First-principles data

r2SCAN+DMFT at 600 K with no U on the anions, paramagnetic run on MgTaN2 [R-3m] finished: energy of the lowest-lying plasmon mode within DMFT (polarisation-averaged or polarised along the best-conducting direction) = 2.26 eV